r²SCAN and r²SCAN+rVV10 gives Ba2LaGaSe5 (P-1, No. 2) a clamped-ion dielectric permittivity ε(∞) of 5.64, an ionic contribution to the dielectric constant of 6.86, an optical refractive index of 2.37, a birefringence Δn of 0.075, a reflectance in the transparent region below the gap of 0.166 and an α_el of 39.7 Å³ per formula unit. r²SCAN+U predicts that Na2NiFeF7 weberite has a b-axis electron effective mass of 49 m_e. r²SCAN gives calcium monosilicide (Pnma, No. 62) an imaginary part of the interband dielectric function at 0.5 eV of 5.7, an imaginary part of the interband dielectric function at 0.75 eV of 10, an imaginary part of the interband dielectric function at 1 eV of 12, an imaginary part of the interband dielectric function at 1.25 eV of 10, an imaginary part of the interband dielectric function at 1.5 eV of 7.1 and an imaginary part of the interband dielectric function at 2 eV of 11. r²SCAN+rVV10 gives Ag2PbZrCl8 (P-1, No. 2) an average Bader volume per Ag atom of 21.4 Å^3, an average Bader volume per Pb atom of 24.5 Å^3, an average Bader volume per Zr atom of 11.7 Å^3 and an average Bader volume per Cl atom of 28.9 Å^3. DD-RSH-CAM gives substitutional sulfur on the oxygen site (S_O) in mazorite (tribasic barium phosphate) (Wyck. 6c, x/a = 0, y/b = 0, z/c = 0.33) a transition level (0/2+) above E_v of 2.87 eV, a transition level (0/2+) below E_c of 6.19 eV, a transition level (2-/0) above E_v of 7.70 eV and a transition level (2-/0) below E_c of 1.35 eV. r²SCAN with HSE06 band edges gives substitutional fluorine on the sulfur site (F_S) in Y4Si2O7S3 (I41/amd, No. 141) (4a (0, 0.75, 0.12)) a donor level (0/+) above E_v of 3.47 eV and a donor level (0/+) below E_c of 0.06 eV. r²SCAN predicts that the (100) face of In5P2AsSb2 (Imm2, No. 44) (film thickness 8.7 Å) has an average nearest-neighbor distance ⟨d_NN⟩ of 2.607 Å, a film thickness (nucleus to nucleus) of 7.573 Å and a shortest interatomic contact of 2.524 Å. HSE predicts that Au3Sn2Sb (C2/c, No. 15) has a calculated energy gap of 0.00 eV. r²SCAN predicts that PbGdF5 (C2/c) has a Bader partial charge averaged over Pb sites of 1.65 e, a Bader partial charge averaged over Gd sites of 2.35 e and a Bader partial charge averaged over F sites of -0.80 e. r²SCAN gives CoPTe (Pmn21) a colour parameter L* of 77, an a* (CIELAB colour) of 0.00, a CIE 1976 b* coordinate of 0.00 and a colour coordinate C* (CIELAB) of 0.00. r²SCAN gives the (001) surface of RuGa3 (P42/mnm) (ending in half a plane of Ga over Ga and, on the other side, ending in half a plane of Ga over RuGa) an average surface formation energy of 1.67 J/m2 and an average isotropic surface stress (positive = tensile) of 0.8 N/m. r²SCAN predicts that Sr2AgAu (Amm2, No. 38) has a Bader partial charge averaged over Sr sites of 1.32 e, a Bader partial charge averaged over Ag sites of -1.14 e and a Bader partial charge averaged over Au sites of -1.50 e. r²SCAN predicts that YbPtGe (Pnma) has a compression modulus of 114 GPa. r²SCAN predicts that TlLa2TaMo2O12 (P-1, No. 2) has a shear modulus of 25 GPa and a Young's modulus of 64 GPa. r²SCAN+SOC predicts that mobile holes (h⁺) in C16H24AgKN4O12 (I4/m, No. 87) (remark: The holes are so heavy that they may hop rather than move in bands, which the calculation assumes) has a 600 K Seebeck coefficient when doped to 1e+18 carriers per cubic centimeter of 732 uV/K, a 600 K Seebeck coefficient when doped to 1e+19 carriers per cubic centimeter of 534 uV/K, a 600 K Seebeck coefficient when doped to 1e+20 carriers per cubic centimeter of 335 uV/K and a 600 K Seebeck coefficient when doped to 1e+21 carriers per cubic centimeter of 136 uV/K. r²SCAN+SOC gives mobile holes (h⁺) in Ca2TiO4 (Pnma, No. 62) a 600 K Seebeck coefficient when doped to 1e+18 carriers per cubic centimeter of 751 uV/K, a 600 K Seebeck coefficient when doped to 1e+19 carriers per cubic centimeter of 553 uV/K, a 600 K Seebeck coefficient when doped to 1e+20 carriers per cubic centimeter of 354 uV/K and a 600 K Seebeck coefficient when doped to 1e+21 carriers per cubic centimeter of 160 uV/K. optB86b-vdW predicts that HgAs (P-3m1) (remark: with spin-orbit coupling) has an energy relative to competing phases of 61 meV per atom. r²SCAN gives Sc2MnCo3 (P-3m1, No. 164) a magnetic moment of 0.79 μB/atom. WC predicts that Y2ScCu3 (P4/mmm, No. 123) (remark: doubtful: it includes the strain energy of another functional's geometry) has a formation energy of -0.25 eV per atom. r²SCAN+U gives CoMn3O8 (P63mc, No. 186) (at a temperature of 300 K) a frequency at 50% cumulative lattice thermal conductivity for 100 nm grains of 124 cm-1 and a frequency at 90% cumulative lattice thermal conductivity for 100 nm grains of 265 cm-1. r²SCAN gives KRbLaBiSe4 (P2/m, No. 10) a lowest zone-center optical phonon frequency (negative if imaginary) of 25.74 cm-1, an orientationally averaged electronic relative permittivity ε_r,∞ of 6.100 and an orientationally averaged refractive index in the long-wavelength limit of 2.470. r²SCAN+U gives MnInF5 (Immm, No. 71) a mean local plus induced spin moment per Mn atom of 5 Bohr magnetons. revTPSS gives Pd3Ag3Zn2Al4 (P-3m1, No. 164) a calculated energy gap of 0.00 eV. r²SCAN+rVV10 gives inverse perovskite Ba3PbO an average Bader volume per Ba atom of 29.2 Å^3, an average Bader volume per Pb atom of 58.2 Å^3 and an average Bader volume per O atom of 16.3 Å^3. r²SCAN gives Zn6S5Te (Cm, No. 8) (uniaxial strain ∥ [010]: -1%) a lowest zone-center optical phonon frequency (negative if imaginary) of 48.25 cm-1. r²SCAN gives Ta8Nb (I4/mmm, No. 139) a bare conduction-electron plasma energy E_p of 8.09 eV, a minimum unscreened plasma energy over polarizations of 7.82 eV, a plasmonic FOM (−Re ε/Im ε) at 633 nm of 0.64, a fraction of incident sunlight absorbed by an opaque specimen of 32 %, a visible light transmittance of a 10 nm film of 45 % and a ⟨ε_2^inter⟩ (800–2500 nm) of 7.0. r²SCAN+rVV10 gives La5ZnSe4 (I4/m) a bare conduction-electron plasma energy E_p of 2.19 eV, a minimum unscreened plasma energy over polarizations of 2.05 eV, a lowest plasmon excitation energy of 11.54 eV, a plasmonic FOM (−Re ε/Im ε) at 633 nm of 0.36, a fraction of incident sunlight absorbed by an opaque specimen of 53 % and a visible light transmittance of a 10 nm film of 63 %. r²SCAN with HSE06 band edges gives MoNi3 in contact with N-terminated diamond(001) (remark: this method failed its lab check) a Schottky barrier to the conduction band of 2.81 eV and a Schottky barrier to the valence band of 2.48 eV. r²SCAN+rVV10 gives a platinum(001)/hafnium oxide (110) (polar orthorhombic hafnia type) stack a vertical distance across the interface of 2.09 Å. r²SCAN gives Ba3Si4P6 (P21/m, No. 11) a formation energy of -0.82 eV per atom. r²SCAN gives rhombohedral barium metatitanate (R3m, No. 160) (at a temperature of 600 K) a lattice thermal conductivity (k_L) of 3.7 W m⁻¹ K⁻¹, a phonon thermal conductivity of the isotopically pure crystal of 3.7 W m⁻¹ K⁻¹, a κ_ph with boundary scattering for 100 nm grains of 3.1 W m⁻¹ K⁻¹, a lattice component of thermal diffusivity of 1.2 mm²/s, a C_V of 2.99 MJ/(m³ K) and an anharmonic phonon linewidth as a percentage of phonon frequency (weighted by heat capacity) of 5.8. GGA-PBEsol gives In2Au4SbBi (Fmmm, No. 69) (remark: without LO-TO splitting) a top zone-centre optical mode of 134 cm-1.